Computed values

When Ba$_{2}$CuTiN$_{3}$ (P4/nmm, tetragonal) is calculated with DFT (r2SCAN), the net spin moment is 0.00 μB per atom.
We ran BEEF-vdW on Mn$_{2}$Co$_{3}$Zn (P-3m1, trigonal) and found that its net spin moment is 1.25 μB per atom.